{"compound": "ilmenite-type zinc metatitanate", "space_group": "R-3", "system": "N_O defect", "method": "r2SCAN+rVV10, against HSE06's band edges", "peak position of the acceptor luminescence band [eV]": 1.93, "classical carrier capture barrier ΔEb [eV]": 0.90}